With DFT-r2SCAN, we obtain for orthorhombic LaBiScO$_{2}$ (space group Cmcm) a volume of the unit cell (Z = 4) of 411.6 Å³ and a volume per atom of 20.58 Å³.

Calculations on SnSb2S2Te2 (space group R3m) with optB88-vdW yield a volume of the unit cell (hexagonal axes) of 630.8 Å³ and a number of atoms in the cell of 21.

Calculations on LiNbO3-type ZnTiO3 (space group R3c) with r2SCAN+rVV10 yield a volume of the unit cell (hexagonal axes, Z = 6) of 305.1 Å³.

With DFT-r2SCAN, we obtain for orthorhombic TiGeO$_{4}$ (space group Pmn2$_{1}$) a volume of the unit cell of 118.4 Å³ and a number of formula units Z of 2.

Calculations on triclinic YTaBr$_{7}$Cl (space group P1) with SevenNet-l3i5+D3(BJ) (machine-learned potential) yield a volume of the unit cell of 320.7 Å³, a number of atoms in the cell of 10 and a volume per atom of 32.07 Å³.

With vdW-DF2, we obtain for trigonal YAl$_{2}$Ge$_{2}$ (space group P$\bar{3}$m1) a volume of the unit cell (5 atoms) of 113.0 Å³.

Calculations on tetragonal Mg$_{5}$PdIn$_{2}$ (space group I4/mmm) with DFT-r2SCAN yield a volume of the unit cell of 321.9 Å³ and a number of atoms in the cell of 16.

Calculations on Na2PdSnSe4 (space group I4/mcm) with DFT-r2SCAN yield a volume of the unit cell of 784.3 Å³ and a number of formula units Z of 4.

With r2SCAN+rVV10, we obtain for cubic Zr$_{3}$Cu$_{2}$O (space group P4$_{1}$32) a volume of the unit cell of 367.4 Å³, a number of formula units Z of 4 and a volume per atom of 15.31 Å³.

Calculations on orthorhombic CuPdO$_{3}$ (space group Cmc2$_{1}$) with DFT-r2SCAN yield a volume of the unit cell (Z = 4) of 208.4 Å³.

Calculations on orthorhombic SrAg$_{6}$In$_{6}$ (space group Immm) with DFT-r2SCAN yield a volume of the unit cell of 558.5 Å³ and a number of formula units Z of 2.

Calculations on chalcopyrite CuAlS$_{2}$ with BEEF-vdW yield a volume of the unit cell (16 atoms) of 305.1 Å³.

With DFT-PBE, we obtain for hexagonal BaZrS$_{3}$ (space group P6$_{3}$/mmc) a volume of the unit cell of 260.2 Å³, a number of formula units Z of 2 and a volume per atom of 26.02 Å³.

Calculations on tetragonal HfNbN$_{2}$ (space group P4/mmm) with DFT-r2SCAN yield a volume of the unit cell of 45.00 Å³ and a number of atoms in the cell of 4.

Calculations on monoclinic Pt$_{2}$Pd$_{2}$Ag (space group C2/m) with PET-MAD-S 1.6 (machine-learned potential) yield a volume of the unit cell (10 atoms) of 154.6 Å³.

With DFT-PBE, we obtain for hexagonal ScMn$_{6}$GaGe$_{5}$ (space group P$\bar{6}$m2) a volume of the unit cell of 184.3 Å³, a number of atoms in the cell of 13 and a volume per atom of 14.18 Å³.

Calculations on trigonal MgHg$_{3}$S$_{4}$ (space group P3m1) with DFT-PBEsol yield a volume of the unit cell of 197.3 Å³ and a number of formula units Z of 1.

With DFT-PBEsol, we obtain for monoclinic NbMoW$_{4}$CN$_{5}$ (space group Pm) a volume of the unit cell (Z = 1) of 121.9 Å³ and a volume per atom of 10.16 Å³.

With DFT-r2SCAN, we obtain for hexagonal LaNi$_{2}$In$_{3}$ (space group P6/mmm) a volume of the unit cell (Z = 3) of 364.5 Å³.

Calculations on orthorhombic Hf$_{3}$CoGe$_{2}$ (space group Pnma) with DFT-PBEsol yield a volume of the unit cell of 415.9 Å³ and a number of formula units Z of 4.

Calculations on tetragonal Zr$_{2}$Ag (space group I4/mmm) with EAM (force field) (remark: doubtful: it relaxed to a cell whose proportions differ from the given one's by over 8%) yield a volume of the unit cell (Z = 2) of 128.4 Å³.

Calculations on monoclinic Zr$_{5}$S$_{2}$ (space group C2/c) with DFT-r2SCAN yield a volume of the unit cell (28 atoms) of 549.9 Å³.

With r2SCAN+rVV10, we obtain for monoclinic InNb$_{3}$O$_{9}$ (space group Cc) a volume of the unit cell of 633.9 Å³, a number of atoms in the cell of 52 and a volume per atom of 12.19 Å³.

With GFN1-xTB (tight binding), we obtain for monoclinic HfGeSi$_{4}$N$_{8}$ (space group Pm) a volume of the unit cell (Z = 1) of 172.3 Å³.